DFT results

When HfWCSi (space group R3m, rhombohedral) is calculated with SevenNet-l3i5 (machine-learned potential), the cell volume V (hexagonal axes, 12 atoms) is 171.9 Å³.
When Mg2Si (space group Fm-3m) is calculated with LAK, the cell volume V (Z = 4) is 251.8 Å³.
We ran GGA-PBEsol on Zr<sub>3</sub>C (zirconium carbide) (space group P6<sub>3</sub>22, hexagonal) and found that its cell volume V is 148.4 Å³ and its number of formula units Z is 2.
When La<sub>6</sub>Co<sub>3</sub>Ge (lanthanum cobalt germanide) (space group P2<sub>1</sub>/m, monoclinic) is calculated with r²SCAN, the cell volume V is 544.6 Å³ and the number of formula units Z is 2.